NaGeTaO5 (#15)
functional: DFT (r2SCAN)
vibrational contribution to the entropy at 50 K: 14.4 J/(mol K)
vibrational contribution to the entropy at 100 K: 47.2 J/(mol K)
vibrational contribution to the entropy at 200 K: 112.8 J/(mol K)
vibrational contribution to the entropy at 298 K: 167.2 J/(mol K)
vibrational contribution to the entropy at 600 K: 285.6 J/(mol K)
vibrational contribution to the entropy at 1000 K: 381.6 J/(mol K)

Y3WO6(BO3) (#173)
functional: DFT (r2SCAN)
vibrational contribution to the entropy at 50 K: 14 J/(mol K)
vibrational contribution to the entropy at 100 K: 62 J/(mol K)
vibrational contribution to the entropy at 200 K: 165 J/(mol K)
vibrational contribution to the entropy at 298 K: 255 J/(mol K)
vibrational contribution to the entropy at 600 K: 455 J/(mol K)
vibrational contribution to the entropy at 1000 K: 622 J/(mol K)

ErOF (R-3m)
functional: DFT (r2SCAN)
vibrational contribution to the entropy at 50 K: 4.5 J/(mol K)
vibrational contribution to the entropy at 100 K: 17.4 J/(mol K)
vibrational contribution to the entropy at 200 K: 45.0 J/(mol K)
vibrational contribution to the entropy at 298 K: 67.5 J/(mol K)
vibrational contribution to the entropy at 600 K: 114.6 J/(mol K)
vibrational contribution to the entropy at 1000 K: 151.5 J/(mol K)

monoclinic CuF2 (P21/c)
functional: DFT (r2SCAN)
vibrational contribution to the entropy at 50 K: 5.4 J/(mol K)
vibrational contribution to the entropy at 100 K: 20.1 J/(mol K)
vibrational contribution to the entropy at 200 K: 50.1 J/(mol K)
vibrational contribution to the entropy at 298 K: 73.5 J/(mol K)
vibrational contribution to the entropy at 600 K: 121.5 J/(mol K)
vibrational contribution to the entropy at 1000 K: 158.7 J/(mol K)
experiment: standard entropy 77.4 J/(mol K) (monoclinic, 298 K)

sillimanite (Al2SiO5) (Pnma)
functional: DFT (r2SCAN)
vibrational contribution to the entropy at 50 K: 2.4 J/(mol K)
vibrational contribution to the entropy at 100 K: 14.4 J/(mol K)
vibrational contribution to the entropy at 200 K: 53.6 J/(mol K)
vibrational contribution to the entropy at 298 K: 95.2 J/(mol K)
vibrational contribution to the entropy at 600 K: 200.0 J/(mol K)
vibrational contribution to the entropy at 1000 K: 292.8 J/(mol K)
experiment: standard entropy 96.19 J/(mol K) (sillimanite, single crystal, 298 K)

Mg2TaN3 (#15)
functional: DFT (r2SCAN)
vibrational contribution to the entropy at 50 K: 4.2 J/(mol K)
vibrational contribution to the entropy at 100 K: 18.6 J/(mol K)
vibrational contribution to the entropy at 200 K: 57.0 J/(mol K)
vibrational contribution to the entropy at 298 K: 94.8 J/(mol K)
vibrational contribution to the entropy at 600 K: 181.8 J/(mol K)
vibrational contribution to the entropy at 1000 K: 253.8 J/(mol K)

Mg6ZnMnO8 (#123)
functional: r2SCAN+U
vibrational contribution to the entropy at 50 K: 5 J/(mol K)
vibrational contribution to the entropy at 100 K: 35 J/(mol K)
vibrational contribution to the entropy at 200 K: 146 J/(mol K)
vibrational contribution to the entropy at 298 K: 256 J/(mol K)
vibrational contribution to the entropy at 600 K: 498 J/(mol K)
vibrational contribution to the entropy at 1000 K: 693 J/(mol K)

yttrium dioxycarbonate (Y2O2(CO3)) (#63)
functional: DFT (r2SCAN)
vibrational contribution to the entropy at 50 K: 7.2 J/(mol K)
vibrational contribution to the entropy at 100 K: 32.8 J/(mol K)
vibrational contribution to the entropy at 200 K: 91.2 J/(mol K)
vibrational contribution to the entropy at 298 K: 140.8 J/(mol K)
vibrational contribution to the entropy at 600 K: 250.4 J/(mol K)
vibrational contribution to the entropy at 1000 K: 343.2 J/(mol K)

Cs2CdBr2Cl2 (#139)
functional: r2SCAN+rVV10
vibrational contribution to the entropy at 50 K: 73.5 J/(mol K)
vibrational contribution to the entropy at 100 K: 161.0 J/(mol K)
vibrational contribution to the entropy at 200 K: 270.2 J/(mol K)
vibrational contribution to the entropy at 298 K: 338.1 J/(mol K)
vibrational contribution to the entropy at 600 K: 458.5 J/(mol K)
vibrational contribution to the entropy at 1000 K: 547.4 J/(mol K)

Rb2MnCl6 (#225)
functional: r2SCAN+U+rVV10
vibrational contribution to the entropy at 50 K: 53.1 J/(mol K)
vibrational contribution to the entropy at 100 K: 134.1 J/(mol K)
vibrational contribution to the entropy at 200 K: 256.5 J/(mol K)
vibrational contribution to the entropy at 298 K: 337.5 J/(mol K)
vibrational contribution to the entropy at 600 K: 489.6 J/(mol K)
vibrational contribution to the entropy at 1000 K: 603.0 J/(mol K)

CaLaGaO4 (#62)
functional: DFT (r2SCAN)
vibrational contribution to the entropy at 50 K: 9.8 J/(mol K)
vibrational contribution to the entropy at 100 K: 37.8 J/(mol K)
vibrational contribution to the entropy at 200 K: 99.4 J/(mol K)
vibrational contribution to the entropy at 298 K: 151.2 J/(mol K)
vibrational contribution to the entropy at 600 K: 259.7 J/(mol K)
vibrational contribution to the entropy at 1000 K: 345.1 J/(mol K)

LaPdIn2 (#63)
functional: DFT (r2SCAN)
vibrational contribution to the entropy at 50 K: 30.0 J/(mol K)
vibrational contribution to the entropy at 100 K: 78.0 J/(mol K)
vibrational contribution to the entropy at 200 K: 140.4 J/(mol K)
vibrational contribution to the entropy at 298 K: 178.8 J/(mol K)
vibrational contribution to the entropy at 600 K: 247.6 J/(mol K)
vibrational contribution to the entropy at 1000 K: 298.4 J/(mol K)

Bi3GaS6 (#36)
functional: r2SCAN+rVV10
vibrational contribution to the entropy at 50 K: 62 J/(mol K)
vibrational contribution to the entropy at 100 K: 146 J/(mol K)
vibrational contribution to the entropy at 200 K: 277 J/(mol K)
vibrational contribution to the entropy at 298 K: 367 J/(mol K)
vibrational contribution to the entropy at 600 K: 535 J/(mol K)
vibrational contribution to the entropy at 1000 K: 661 J/(mol K)

arsenopyrite iron arsenide sulfide (FeAsS)
functional: DFT (r2SCAN)
vibrational contribution to the entropy at 50 K: 1.8 J/(mol K)
vibrational contribution to the entropy at 100 K: 11.7 J/(mol K)
vibrational contribution to the entropy at 200 K: 39.3 J/(mol K)
vibrational contribution to the entropy at 298 K: 62.7 J/(mol K)
vibrational contribution to the entropy at 600 K: 110.4 J/(mol K)
vibrational contribution to the entropy at 1000 K: 147.6 J/(mol K)
experiment: standard entropy 68.5 J/(mol K) (arsenopyrite, 298 K)

Ruddlesden-Popper Ba3Zr2S7 (#136)
functional: r2SCAN+rVV10
vibrational contribution to the entropy at 50 K: 66 J/(mol K)
vibrational contribution to the entropy at 100 K: 170 J/(mol K)
vibrational contribution to the entropy at 200 K: 330 J/(mol K)
vibrational contribution to the entropy at 298 K: 438 J/(mol K)
vibrational contribution to the entropy at 600 K: 640 J/(mol K)
vibrational contribution to the entropy at 1000 K: 791 J/(mol K)

cubic Zr2C (Fd-3m)
functional: DFT (r2SCAN)
vibrational contribution to the entropy at 50 K: 3.3 J/(mol K)
vibrational contribution to the entropy at 100 K: 16.5 J/(mol K)
vibrational contribution to the entropy at 200 K: 44.7 J/(mol K)
vibrational contribution to the entropy at 298 K: 67.2 J/(mol K)
vibrational contribution to the entropy at 600 K: 113.7 J/(mol K)
vibrational contribution to the entropy at 1000 K: 150.6 J/(mol K)